First-principles data

When La$_2$FeAlO$_6$ in R-3, rhombohedral is calculated with r2SCAN+U, the volumetric mass density is 6.55 g/cc.
We ran r²SCAN on CaGa$_2$Al$_2$ in I4/mmm, tetragonal and found that its electron-phonon coupling strength is 0.50, its share of the total EPC constant due to the three lowest-frequency phonon branches is 41 %, its superconducting critical temperature T$_c$ is 1.0 K, its T$_c$ (anisotropic) is 1.2 K, its McMillan T$_c$ is 1.3 K and its T$_c$^AD is 1.3 K.
We ran r2SCAN with HSE06 band edges on vanadium replacing Cu in Cu$_2$SiSeS$_2$ in Imm2, orthorhombic (remark: further charges may be stable) and found that its emission FWHM at 300 K for electron capture in charge state +2 is 0.24 eV.
We ran r²SCAN on SrNiAs$_2$ in Cmcm, orthorhombic and found that its unscreened Drude plasma energy is 3.79 eV, its lowest of the three principal unscreened plasma energies is 2.26 eV, its lowest plasmon energy ħω_pl is 15.21 eV, its −ε$_1$/ε$_2$ at 633 nm is 0.07, its percentage of solar radiation absorbed by an opaque slab is 45 % and its light transmittance τ$_v$ of a 10 nm layer is 37 %.